Task: estimate the DFT-r2SCAN result for FeNi<sub>4</sub>Cu<sub>2</sub> (#12).
Answer: magnetic moment at the Fe site 3.10 μB and magnetic moment at the Cu site 0.04 μB